First-principles data

Within the study of a defect (r2SCAN+rVV10, along one configuration coordinate), the Ge_{P} defect in cubic indium phosphide (F4̄3m, cubic) is found to have a FWHM of the defect emission band at 300 K of 0.18 eV. The Cd_{As} defect in anorpiment (arsenic trisulfide) was studied in the study of a defect (r2SCAN+rVV10, along one configuration coordinate), where its FWHM of the defect emission band at 300 K equals 0.47 eV and its Huang-Rhys factor of the defect equals 39.3. Within the study of a defect (r2SCAN, along one configuration coordinate), the Fe_{Si} defect in ordered Mg₀.₅Zn₀.₅SiAs₂ (I4̄, tetragonal) is found to have a FWHM of the defect emission band at 300 K of 0.21 eV and a Huang-Rhys factor of the defect of 4.3.